DFT results

Tl5Hf2F13 (C2/m) | PBE | unit cell volume (40 atoms): 884.8 Å³
tetragonal LiMnO2 (I-42d) | r2SCAN+U | unit cell volume (16 atoms): 160.6 Å³
trigonal NdAlTeO6 (P-31c) | r2SCAN | unit cell volume (18 atoms): 226.8 Å³
tetragonal TiIrO4 (I4_1md) | r2SCAN | unit cell volume (Z = 4): 254.3 Å³ | volume per atom: 10.60 Å³
tetragonal HfTe (I4_1md) | LDA | unit cell volume: 177.2 Å³ | number of atoms in the cell: 8 | volume per atom: 22.16 Å³
monoclinic Rb2SnHg2Te4 (C2/m) | HSE06 | unit cell volume (18 atoms): 665.1 Å³
orthorhombic Ag2SnTe3 (Cmc2_1) | r2SCAN | unit cell volume: 808.1 Å³ | number of formula units Z: 4
Zn3S2Se (Cm) | Stillinger-Weber (force field) | unit cell volume: 504.3 Å³ | number of formula units Z: 4
Nb35ReN18 (Cm) | r2SCAN | unit cell volume: 1449 Å³ | number of atoms in the cell: 108 | volume per atom: 13.42 Å³
tetragonal BaSc2Sn3 (I4/mmm) | r2SCAN | unit cell volume (24 atoms): 732.7 Å³ | volume per atom: 30.53 Å³
orthorhombic Cs2K2H3Br (Pmmm) | LDA | unit cell volume (8 atoms): 240.4 Å³ | volume per atom: 30.05 Å³
trigonal KSrHg2Sb2 (P-3m1) | r2SCAN | unit cell volume (Z = 1): 196.9 Å³
ZnInAlTe2Se2 (C2) | r2SCAN+rVV10 | unit cell volume: 400.5 Å³ | number of atoms in the cell: 14
monoclinic Ti2ZrMoGe4 (C2/m) | MACE-MPA-0 (machine-learned potential) | unit cell volume (16 atoms): 282.6 Å³
cubic Sr2RuTlO6 (Fm-3m) | SCAN+rVV10 (remark: not the ground state) | unit cell volume (40 atoms): 549.1 Å³
orthorhombic V2Ru2CoPt3 (Fmmm) | HSE06 | unit cell volume (32 atoms): 427.2 Å³ | volume per atom: 13.35 Å³
tetragonal Sr3Sc2S6 (I4/mmm) | PBEsol | unit cell volume: 546.6 Å³ | number of formula units Z: 2
tetragonal Sc2AsBi (P4/mmm) | PBEsol | unit cell volume: 92.49 Å³ | number of atoms in the cell: 4
monoclinic NaGeNbO5 (P2_1/c) | r2SCAN+rVV10 | unit cell volume: 405.4 Å³ | number of formula units Z: 4 | volume per atom: 12.67 Å³
orthorhombic Lu6Co2Ga (Immm) | r2SCAN | unit cell volume: 794.2 Å³ | number of formula units Z: 4
C16H16N2OS (P-1) | r2SCAN+rVV10 | unit cell volume (72 atoms): 697.7 Å³
Rh5Ga2As (Pbam) | r2SCAN | unit cell volume (16 atoms): 223.0 Å³ | volume per atom: 13.94 Å³
monoclinic C8H7NTe2 (P2_1) | rVV10 | unit cell volume: 467.8 Å³ | number of atoms in the cell: 36
In4GaP4Sb (R3m) | GFN1-xTB (tight binding) | unit cell volume (hexagonal axes): 805.1 Å³ | number of formula units Z: 3
cubic Pa3Ni20B6 (Fm-3m) | r2SCAN | unit cell volume: 1246 Å³ | number of atoms in the cell: 116
monoclinic GeHf5N8 (Pm) | r2SCAN | unit cell volume (Z = 1): 213.8 Å³
orthorhombic Mg4Sc4ZnNi (Cmmm) | HSE06 | unit cell volume: 417.3 Å³ | number of formula units Z: 2 | volume per atom: 20.86 Å³
La3YAs4 (Cmmm) | PBEsol | unit cell volume: 437.0 Å³ | number of formula units Z: 2
orthorhombic InAl2GaP3As (Amm2) | PBEsol | unit cell volume: 354.1 Å³ | number of formula units Z: 2
rhombohedral Mg2AlGa3O8 (R-3m) | HSE06 | unit cell volume (hexagonal axes): 424.8 Å³ | number of formula units Z: 3
ThCr2Si2-type LaCo2P2 | r2SCAN | unit cell volume: 159.5 Å³ | number of atoms in the cell: 10
tetragonal Al4SnSiSe2 (I-4) | PET-OMat-S (machine-learned potential) | unit cell volume (16 atoms): 412.4 Å³